Computed values

formula	symmetry	method	result
Ni$_3$CoCa$_2$As$_4$	#115	r²SCAN	absolute value of eQV_zz/h at the cobalt nucleus 47.6 MHz; highest Co NQR frequency 10.2 MHz
NiHf$_6$Si$_2$	#189	r²SCAN	density of states at the Fermi level 0.70 per eV per atom